Formula & Space group & Case & Functional & Remark & Result \\
\hline
CuAu-I GaAlAs2 & - & As vacancy (V_As) & DD-RSH-CAM & further charges may be stable & (+3/+1) charge transition level above the VBM 0.28 eV; (+3/+1) charge transition level below the CBM 1.74 eV; (+1/0) charge transition level above the VBM 1.19 eV; (+1/0) charge transition level below the CBM 0.83 eV; (0/-1) charge transition level above the VBM 1.23 eV; (0/-1) charge transition level below the CBM 0.79 eV \\
PtN2S2 & No. 12 & mobile electrons & r²SCAN+SOC & - & Seebeck coefficient at room temperature and a carrier concentration of 1e+18 cm⁻³ -727 μV K⁻¹; Seebeck coefficient at room temperature and a carrier concentration of 1e+19 cm⁻³ -529 μV K⁻¹; Seebeck coefficient at room temperature and a carrier concentration of 1e+20 cm⁻³ -334 μV K⁻¹; Seebeck coefficient at room temperature and a carrier concentration of 1e+21 cm⁻³ -151 μV K⁻¹ \\
TiPd2Co & P4/mmm & - & MACE-MPA-0 (machine-learned potential) & without LO-TO splitting & top zone-centre optical mode 225 cm⁻¹ \\
D022 NbGa3(001)/tetragonal Ba3In2O6(001) & - & - & r²SCAN+rVV10 & this method failed a lab check: work of separation & work of separation W_sep 0.84 J m-2 \\